Calculated properties

1. Fe$_{4}$SrGe$_{6}$ (I-42m): r2SCAN field gradient Vzz (Sr) 5.99 ×10²¹ V/m², field gradient's asymmetry (Sr) 0.21, quadrupole coupling size (Sr) 44.2 MHz, highest NQR line (Sr) 7.34 MHz, field gradient Vzz (Fe) -4.69 ×10²¹ V/m², field gradient's asymmetry (Fe) 0.55
2. UCsTe$_{2}$ (P6$_{3}$/mmc): r2SCAN+rVV10 electron mass (in the ab plane) 0.34 m_e, electron mass (along c) 44 m_e
3. orthorhombic ruthenium diboride, dilute Te solute: r2SCAN (remark: it replaces B) heat of solution at saturation 7.22 eV, change of volume 18.6 Å³ per solute atom
4. RuHgBr$_{2}$F$_{4}$ (C2/m): r2SCAN+rVV10 mean electron effective mass 29.00 electron masses
5. Pd$_{5}$Zr (Cmmm): r2SCAN colour CIELAB (L*) 81, colour CIELAB (a*) -3, colour CIELAB (b*) -1, colour CIELAB (C*) 3
6. Sn$_{2}$Co$_{4}$Ti$_{2}$HfSb (Imm2): PBEsol calculated band gap 0.00 eV
7. In$_{2}$SrI$_{4}$ (C2/m): r2SCAN+rVV10 calculated band gap 2.45 eV
8. Cd$_{2}$MgTe$_{3}$ (Cc), Cd vacancy, at (0.0, 0.25, 0.5) on Wyckoff site 4a, growth optimized to form this defect: r2SCAN+rVV10 with HSE06 band edges (remark: further charges may be stable) formation energy with Fermi level at valence band top (charge +2) 1.69 eV, formation energy with Fermi level at valence band top (charge 0) 2.22 eV, formation energy with Fermi level at valence band top (charge -1) 2.50 eV, formation energy with Fermi level at valence band top (charge -2) 3.50 eV
9. Sn$_{2}$Ni$_{2}$Sr (C2/m): r2SCAN mean Bader basin volume (Sr) 19.4 Å³, mean Bader basin volume (Ni) 17.3 Å³, mean Bader basin volume (Sn) 26.8 Å³
10. Ag$_{9}$Pd$_{2}$Sr$_{3}$ (Immm): r2SCAN interband ε2 (0.5 eV) 47, interband ε2 (0.75 eV) 37, interband ε2 (1 eV) 33, interband ε2 (1.25 eV) 20, interband ε2 (1.5 eV) 12, interband ε2 (2 eV) 7.2
11. SnZnLa$_{2}$S$_{5}$ (Cmc2$_{1}$): r2SCAN elastic constant (C11) 135 GPa, elastic constant (C12) 47.5 GPa, elastic constant (C13) 60.6 GPa, elastic constant (C22) 68.5 GPa, elastic constant (C23) 55.5 GPa, elastic constant (C33) 91.3 GPa
12. Ni$_{2}$MgTeO$_{6}$ (P2$_{1}$/c): r2SCAN+U field gradient Vzz (Mg) -3.31 ×10²¹ V/m², field gradient's asymmetry (Mg) 0.84, quadrupole coupling size (Mg) 15.9 MHz, highest NQR line (Mg) 4.32 MHz, field gradient Vzz (Ni) -4.13 ×10²¹ V/m², field gradient's asymmetry (Ni) 0.61
13. Ga$_{2}$Mo$_{2}$C (P6$_{3}$/mmc), +1.6% strain along [0001], no Poisson relaxation: LDA density of states within about 0.2 eV of the Fermi level 0.418 states/eV per atom
14. CuGeF$_{6}$ (P-1): r2SCAN rms displacement along one axis at 0 K (Cu) 0.043 Å, rms displacement along one axis at 0 K (Ge) 0.037 Å, rms displacement along one axis at 0 K (F) 0.063 Å
15. CaSr$_{2}$SbN(110) surface (P4/mmm), half a layer of Sr termination above CaSbN: r2SCAN+rVV10 (remark: The ionisation energy lies outside the usual range, so it may be wrong) outer atoms move out from slab middle (Sr) -0.39 Å
16. amorphous Al41Si26Ca24B9 oxide: r2SCAN+rVV10 (remark: a learned potential made the glass) density 2.728 g/cm³, Young's modulus 78.633 GPa, mean coordination of the cations 4.552, mean bond length 1.931 Å, formation energy -3.147 eV/atom